Simulation summary

LaMgNi$_{4}$ [F$\bar{4}$3m] / r²SCAN + spin-orbit coupling / Ni orbital moment for magnetization along the a axis: 0.018 Bohr magnetons
Hf2FeCo2IrAl2 [P-4m2] / r²SCAN + spin-orbit coupling / m$_{orb}$(Fe) for M ∥ [1 $\bar{1}$ 0]: 0.012 Bohr magnetons / m$_{orb}$(Ir) for M ∥ [1 $\bar{1}$ 0]: 0.006 Bohr magnetons / local orbital moment on Fe for spin quantisation along the c axis: 0.010 Bohr magnetons / local orbital moment on Ir for spin quantisation along the c axis: 0.007 Bohr magnetons
TiFeCuGa [F$\bar{4}$3m] / r²SCAN + spin-orbit coupling / local orbital moment on Cu for spin quantisation along the c axis: 0.003 Bohr magnetons / Cu orbital moment for magnetization along the a axis: 0.001 Bohr magnetons
VMoAs$_{4}$ [Cm] / r²SCAN + spin-orbit coupling / vanadium orbital moment m$_{orb}$ for the [0.80 0 1] spin direction: -0.014 Bohr magnetons / molybdenum orbital moment m$_{orb}$ for the [0.80 0 1] spin direction: -0.006 Bohr magnetons / μ$_{orb}$ of V (spins ∥ b): -0.012 Bohr magnetons / μ$_{orb}$ of Mo (spins ∥ b): -0.008 Bohr magnetons
Sc$_{2}$AlCrO$_{6}$ [R3] / r²SCAN + spin-orbit coupling / local orbital moment on Cr for spin quantisation along the c axis: -0.025 Bohr magnetons / Cr orbital moment for magnetization along the a axis: -0.024 Bohr magnetons
V$_{2}$PdPt [P4/mmm] / r²SCAN + spin-orbit coupling / local orbital moment on V for spin quantisation along the c axis: -0.009 Bohr magnetons / V orbital moment for magnetization along the a axis: -0.003 Bohr magnetons
Sr$_{3}$CaMn$_{2}$O$_{5}$S$_{2}$ [I$\bar{4}$m2] / r²SCAN + spin-orbit coupling / local orbital moment on Mn for spin quantisation along the c axis: -0.025 Bohr magnetons
Zr$_{2}$FeCo$_{3}$ [P6$_{3}$/mmc] / r²SCAN + spin-orbit coupling / local orbital moment on Fe for spin quantisation along the c axis: 0.044 Bohr magnetons / local orbital moment on Co for spin quantisation along the c axis: 0.070 Bohr magnetons / m$_{orb}$(Co) for M ∥ [120]: 0.067 Bohr magnetons
Ti3V3Pd2 [R32] / r²SCAN + spin-orbit coupling / V orbital moment for magnetization along the a axis: -0.019 Bohr magnetons
Co$_{2}$RhIr$_{9}$ [P4/mmm] / r²SCAN + spin-orbit coupling / Rh orbital moment for magnetization along the a axis: 0.022 Bohr magnetons / local orbital moment on Rh for spin quantisation along the c axis: -0.007 Bohr magnetons
HfNiRhPt [Pmmm] / r²SCAN + spin-orbit coupling / local orbital moment on Hf for spin quantisation along the c axis: -0.004 Bohr magnetons / local orbital moment on Pt for spin quantisation along the c axis: 0.034 Bohr magnetons / μ$_{orb}$ of Hf (spins ∥ b): -0.004 Bohr magnetons / μ$_{orb}$ of Ni (spins ∥ b): 0.031 Bohr magnetons
Ti$_{3}$VCo$_{2}$ [P4/mmm] / r²SCAN + spin-orbit coupling / local orbital moment on V for spin quantisation along the c axis: -0.019 Bohr magnetons / local orbital moment on Co for spin quantisation along the c axis: 0.038 Bohr magnetons / V orbital moment for magnetization along the a axis: -0.019 Bohr magnetons / Co orbital moment for magnetization along the a axis: 0.038 Bohr magnetons
Y$_{3}$Fe$_{2}$Ni$_{7}$ [R$\bar{3}$m] / r²SCAN + spin-orbit coupling / local orbital moment on Fe for spin quantisation along the c axis: 0.055 Bohr magnetons
CoNi [P$\bar{3}$m1] / r²SCAN + spin-orbit coupling / local orbital moment on Co for spin quantisation along the c axis: 0.069 Bohr magnetons / local orbital moment on Ni for spin quantisation along the c axis: 0.044 Bohr magnetons / Co orbital moment for magnetization along the a axis: 0.068 Bohr magnetons / Ni orbital moment for magnetization along the a axis: 0.045 Bohr magnetons
VS$_{2}$ [Fmm2] / r²SCAN + spin-orbit coupling / V orbital moment for magnetization along the a axis: -0.004 Bohr magnetons / local orbital moment on V for spin quantisation along the c axis: -0.004 Bohr magnetons
V3Cr2Ni [P4/mmm] / r²SCAN + spin-orbit coupling / local orbital moment on Cr for spin quantisation along the c axis: -0.008 Bohr magnetons